Calculations on orthorhombic Cu2CsCl3 [Cmcm, orthorhombic] with AM05 (remark: doubtful: it relaxed to a cell whose proportions differ from the given one's by over 8%) yield a volume of the unit cell (24 atoms) of 621.3 Å³.
With PET-OMat-S (machine-learned potential), we obtain for rhombohedral PtTa4 [R-3m, rhombohedral] a volume of the unit cell (hexagonal axes) of 263.9 Å³, a number of formula units Z of 3 and a volume per atom of 17.59 Å³.
Calculations on monoclinic Sr2BaTeO6 [P2_1/c, monoclinic] with DFT (r2SCAN) yield a volume of the unit cell of 318.0 Å³ and a number of atoms in the cell of 20.
Calculations on monoclinic Sn3MoS5Se3 [Cm, monoclinic] with DFT (r2SCAN) yield a volume of the unit cell (24 atoms) of 591.8 Å³ and a volume per atom of 24.66 Å³.
Calculations on monoclinic SbGa3N3As [Cm, monoclinic] with hybrid DFT (HSE06) yield a volume of the unit cell of 241.4 Å³, a number of atoms in the cell of 16 and a volume per atom of 15.09 Å³.
Calculations on trigonal Mg3Ge2Te2 [P-3m1, trigonal] with r2SCAN+rVV10 yield a volume of the unit cell of 188.1 Å³, a number of formula units Z of 1 and a volume per atom of 26.87 Å³.
With DFT (PBEsol), we obtain for MgLa2GeO6 [C2/m] a volume of the unit cell (20 atoms) of 232.6 Å³ and a volume per atom of 11.63 Å³.
With DFT (PBEsol), we obtain for rhombohedral Al4InSb5 [R3m, rhombohedral] a volume of the unit cell (hexagonal axes) of 910.2 Å³ and a number of formula units Z of 3.